At the PBEsol level, Ag2Rh5 intermetallic in I4/mmm, No. 139 shows a unit cell volume (14 atoms) of 201.1 Å³ and a volume per atom of 14.36 Å³.

At the PBEsol level, K2CdGeSe2S2 in C2 shows a unit cell volume of 404.8 Å³ and a number of atoms in the cell of 16.

According to r2SCAN, LaCo2GeC in Cmcm, No. 63 has a unit cell volume of 298.2 Å³, a number of formula units Z of 4 and a volume per atom of 14.91 Å³.

At the r2SCAN+rVV10 level, TlBO3 in C2/c, No. 15 shows a unit cell volume of 648.0 Å³ and a number of atoms in the cell of 60.

According to r2SCAN, TbFe2Al10 intermetallic in Cmcm, No. 63 has a unit cell volume of 798.7 Å³, a number of formula units Z of 4 and a volume per atom of 15.36 Å³.

According to SevenNet-0 (machine-learned potential), CuInGe2O6 in R3, No. 146 has a unit cell volume (hexagonal axes) of 321.9 Å³ and a number of atoms in the cell of 30.

At the HSE06 level, the lanthanum indium gold oxide LaIn2AuO6 in P-1, No. 2 shows a unit cell volume (Z = 1) of 137.8 Å³.

According to rigid-ion Morse (force field), LiNbO3-type zinc metastannate has a unit cell volume (hexagonal axes) of 330.9 Å³ and a number of atoms in the cell of 30.

At the HSE06 level, NaCl-type neptunium monosulfide shows a unit cell volume of 170.6 Å³ and a number of formula units Z of 4.

At the WC level, the barium gold phosphide BaAuP in P6_3/mmc, No. 194 shows a unit cell volume of 150.3 Å³ and a number of atoms in the cell of 6.

At the PBEsol level, the francium silver bromide Fr2AgBr6 in Fm-3m, No. 225 shows a unit cell volume (Z = 4) of 1176 Å³ and a volume per atom of 32.67 Å³.

According to PBEsol, the titanium tantalum silicide TiTaSi2 in P2/m, No. 10 has a unit cell volume of 60.30 Å³ and a number of atoms in the cell of 4.

At the HISS level, CoPt8 in I4/mmm (remark: doubtful) shows a unit cell volume of 268.5 Å³ and a number of atoms in the cell of 18.

At the PBE level, NaMnBi in P4/nmm shows a unit cell volume of 154.1 Å³ and a number of atoms in the cell of 6.

At the r2SCAN level, magnesium metasilicate post-perovskite shows a unit cell volume (20 atoms) of 162.1 Å³ and a volume per atom of 8.104 Å³.

At the r2SCAN level, Fe4Mn8In3Ga intermetallic in Pm-3m, No. 221 shows a unit cell volume of 235.7 Å³ and a number of formula units Z of 1.

At the PBE level, Ta2Nb2WB5 in R-3m shows a unit cell volume (hexagonal axes, Z = 3) of 358.4 Å³ and a volume per atom of 11.95 Å³.

According to r2SCAN+U, the barium chromium titanium oxide Ba7CrTi20O36 in P1, No. 1 has a unit cell volume of 799.4 Å³, a number of formula units Z of 1 and a volume per atom of 12.49 Å³.

At the PET-OMat-S (machine-learned potential) level, the aluminum germanide AlGe in P-1, No. 2 shows a unit cell volume (4 atoms) of 86.56 Å³ and a volume per atom of 21.64 Å³.

At the r2SCAN level, the barium scandium gallium oxide Ba2ScGaO5 in P6_3/mmc, No. 194 shows a unit cell volume (Z = 4) of 590.8 Å³.

At the MACE-MPA-0 (machine-learned potential) level, Ti5MoCu2 in I4/mmm shows a unit cell volume (Z = 2) of 249.3 Å³.

At the PET-OMat-S (machine-learned potential) level, W2Co3Ag3 intermetallic in Amm2, No. 38 shows a unit cell volume (Z = 2) of 237.1 Å³.

At the r2SCAN+rVV10 level, the magnesium scandium rhodium telluride MgSc3Rh4Te4 in P-43m, No. 215 shows a unit cell volume of 244.0 Å³ and a number of formula units Z of 1.

At the rev-vdW-DF2 level, the lead lutetium gold sulfide PbLuAuS3 in Cmc2_1, No. 36 shows a unit cell volume (Z = 4) of 577.0 Å³.